{"formula": "monoclinic Ta2V4Ge3C3", "sg": "C2/c", "xc": "r²SCAN", "theoretical band gap with spin-orbit coupling [eV]": 0.00}
{"formula": "a-Hf0.49Ti0.23Zr0.16Sc0.12Ox", "xc": "r2SCAN+rVV10", "remark": "a learned potential made the glass", "electronic dielectric constant": 4.65, "static dielectric constant": 23.3}
{"formula": "cubic Ba2AgTeO6", "sg": "Fm-3m", "xc": "r²SCAN", "site moments (Ag) [μB]": 0.12}
{"formula": "orthorhombic Zr3NiN", "sg": "Cmcm", "xc": "HSE", "volume [Å³/atom]": 16.0}
{"formula": "wurtz-stannite CdCu2SiS4", "xc": "optB86b-vdW+U", "theoretical smallest direct gap [eV]": 1.544, "lab value": "band gap 2.45 eV (orthorhombic)"}
{"formula": "HoMoO4Cl", "sg": "C2/m", "xc": "r²SCAN", "remark": "4f levels left out", "energy above hull [meV/atom]": 0.0, "density [g/cm³]": 5.03}
{"formula": "a-La0.49Al0.28Zr0.23Ox", "xc": "r²SCAN", "remark": "a learned potential made the glass", "static dielectric constant": 20.918}
{"formula": "Imm2 Cu2GeTe3 (010)/C2/m Zn2V2O7 (110) interface", "xc": "r2SCAN+rVV10 with HSE06 band edges", "remark": "this method failed a lab check: a barrier's change between two metals on one substrate", "electron barrier [eV]": 0.274, "hole barrier [eV]": 3.18}
{"formula": "rhombohedral RbTbIn2I6", "sg": "R3", "xc": "r2SCAN+rVV10 shifted to the HSE06 gap", "refractive index at 589 nm (across c)": 2.29, "refractive index at 589 nm (along c)": 2.21}
{"formula": "rhombohedral Na2Mn3I2Cl6", "sg": "R-3m", "xc": "r2SCAN+U+rVV10", "hole mass (in the ab plane) [m_e]": 1.4}
{"formula": "cubic Ti2MnRu", "sg": "Fm-3m", "xc": "r2SCAN with spin–orbit coupling", "spin magnetisation [T]": 0.15}
{"formula": "orthorhombic SrLa4P5", "sg": "Immm", "xc": "r2SCAN+rVV10", "mean interband ε2 from 800 to 2500 nm": 6.4}